First-principles data

As2Te3 (P63mc) by rev-vdW-DF2 -> volume of the unit cell (10 atoms) 283.8 Å³, volume per atom 28.38 Å³
Cs3 H1 O4 S1 (P4̄3m, no. 215) by vdW-DF2 -> volume of the unit cell (9 atoms) 216.8 Å³, volume per atom 24.09 Å³
Y-Pt-Au-Zn compound YPtAuZn (F4̄3m, no. 216) by r2SCAN+rVV10 -> cell volume 294.2 Å³, number of formula units Z 4
ScAlN₂ (scandium aluminum nitride) (P4/nmm, no. 129) by SevenNet-0 (machine-learned potential) -> volume of the conventional unit cell 81.00 Å³, number of atoms in the cell 8, volume per atom 10.12 Å³